Calculated properties

We ran DFT-PBEsol on HgMgZn2S2Se2 (Ima2) and found that its conventional cell volume (32 atoms) is 740.4 Å³.

We ran DFT (LDA) on Li7In (P-1) and found that its conventional cell volume (Z = 1) is 141.8 Å³.

When Hf$_{2}$ZrSi (Cmcm, No. 63) is calculated with DFT-r2SCAN, the conventional cell volume is 324.6 Å³, the number of atoms in the cell is 16 and the volume per atom is 20.29 Å³.

We ran DFT-r2SCAN on ZnAl4 (R-3m) and found that its conventional cell volume (hexagonal axes) is 235.1 Å³ and its number of formula units Z is 3.

When GeSiS$_{3}$ (P2$_{1}$/c, No. 14) is calculated with r2SCAN+rVV10, the conventional cell volume is 463.8 Å³ and the number of atoms in the cell is 20.

We ran DFT-r2SCAN on Ca$_{2}$La$_{2}$NiO$_{7}$ (C2, No. 5) and found that its conventional cell volume is 309.4 Å³ and its number of atoms in the cell is 24.

We ran DFT-r2SCAN on MgNi6As2P2 (Amm2) and found that its conventional cell volume is 275.0 Å³ and its number of formula units Z is 2.

When epsilon-HfH$_{2}$ (I4/mmm, No. 139) is calculated with PBE+SOC, the conventional cell volume (Z = 2) is 52.42 Å³.

When BaCa3Pb8 (R32) is calculated with PET-MAD-S 1.6 (machine-learned potential), the conventional cell volume (hexagonal axes) is 1340 Å³, the number of formula units Z is 3 and the volume per atom is 37.22 Å³.

When Ni2AlGa (P4/mmm) is calculated with DFT (LDA), the conventional cell volume is 45.79 Å³ and the number of formula units Z is 1.

When KNaO8I2 (R-3m) is calculated with MACE-MPA-0 (machine-learned potential), the conventional cell volume (hexagonal axes) is 693.2 Å³, the number of atoms in the cell is 36 and the volume per atom is 19.26 Å³.

When Ta2VRu (Fm-3m) is calculated with DFT-r2SCAN, the conventional cell volume is 249.3 Å³ and the number of atoms in the cell is 16.

We ran DFT-r2SCAN on Ti$_{2}$Pt$_{3}$Al (Cmmm, No. 65) and found that its conventional cell volume (24 atoms) is 362.6 Å³ and its volume per atom is 15.11 Å³.

We ran optB86b-vdW on BS (R3m) and found that its conventional cell volume (hexagonal axes, 12 atoms) is 164.5 Å³ and its volume per atom is 13.71 Å³.

We ran DFT-r2SCAN on Sr$_{2}$ZrTiO$_{6}$ (P4/mmm, No. 123) and found that its conventional cell volume is 131.5 Å³ and its number of formula units Z is 1.

We ran r2SCAN+rVV10 on InGaS$_{3}$ (R3m, No. 160) and found that its conventional cell volume (hexagonal axes, 15 atoms) is 328.8 Å³.

We ran r2SCAN+rVV10 on C$_{17}$H$_{11}$BrN$_{2}$ (P-1, No. 2) and found that its conventional cell volume (Z = 2) is 626.2 Å³.

We ran r2SCAN+rVV10 on ScTi$_{3}$N$_{5}$ (Cmcm, No. 63) and found that its conventional cell volume is 363.2 Å³, its number of formula units Z is 4 and its volume per atom is 10.09 Å³.

We ran DFT-HSE06 on K$_{3}$BP$_{2}$ (C2/c, No. 15) and found that its conventional cell volume is 703.4 Å³ and its number of formula units Z is 4.

When YGa$_{3}$ (Pm-3m, No. 221) is calculated with MACE-MPA-0 (machine-learned potential), the conventional cell volume (Z = 1) is 78.60 Å³.

When WAlInO6 (P-31c) is calculated with MACE-MPA-0 (machine-learned potential), the conventional cell volume (18 atoms) is 206.0 Å³ and the volume per atom is 11.44 Å³.

When Zr$_{5}$Zn$_{2}$Al (I4/mmm, No. 139) is calculated with DFT-HSE06, the conventional cell volume is 316.5 Å³ and the number of formula units Z is 2.

We ran DFT (LDA) on ScAsSe$_{3}$ (P2$_{1}$/m, No. 11) and found that its conventional cell volume is 230.9 Å³ and its number of atoms in the cell is 10.

We ran DFT-PBEsol on PbSeS (Ima2, No. 46) and found that its conventional cell volume (Z = 4) is 294.5 Å³.